- SrZnCr(PO4)2 [P-1]: Boltzmann equation in r2SCAN+U (remark: without scattering by spins) ratio of κ_ph along the most conductive direction to that along the least conductive (300 K, Boltzmann equation, r²SCAN+U) 1.59, lattice thermal conductivity along the least conductive direction at 300 K (r2SCAN+U) 1.40 W m⁻¹ K⁻¹, r2SCAN+U BTE lattice thermal conductivity κ_lat at 300 K, averaged over x, y and z 1.86 W m⁻¹ K⁻¹
- manganese aluminum oxide spinel: Boltzmann equation in r2SCAN+U (remark: without scattering by spins) ratio of κ_ph along the most conductive direction to that along the least conductive (300 K, Boltzmann equation, r²SCAN+U) 1.00, κ_lat along the lowest-conductivity axis (T = 300 K, BTE, r²SCAN+U) 18.79 W m⁻¹ K⁻¹, r2SCAN+U BTE lattice thermal conductivity κ_lat at 300 K, averaged over x, y and z 18.79 W m⁻¹ K⁻¹, κ_l,avg at T = 300 K and grain size d = 20 nm from r²SCAN+U 6.52 W m⁻¹ K⁻¹